Calculated properties

LiTbGa₆ (Fm-3m) | r²SCAN | unit cell volume: 584.3 Å³ | number of formula units Z: 4
Sr₂Zn₂In₂Cd₃Ga (C2) | GGA-PBEsol | unit cell volume (20 atoms): 474.9 Å³